Computed values

| compound | symmetry | theory | E(trial's own order) − E(lowest order found, collinear or not) [meV per magnetic atom] | non-collinear energy gain ΔE at fixed cell and atomic positions [meV per magnetic atom] | angle between the nearest non-collinear spins [deg] | energy lowering from the most stable collinear to a non-collinear spin structure [meV per magnetic atom] | stabilisation energy of non-coplanar magnetic order with respect to the lowest-energy planar or collinear order [meV per magnetic atom] | energy of the FM state above the lowest magnetic order (collinear or noncollinear) [meV per magnetic atom] |
|---|---|---|---|---|---|---|---|---|
| Sr2Mn5Sb4F2 | No. 115 | r²SCAN | 4.3 | 4.0 | 167 | 4.3 | 0.0 | 308 |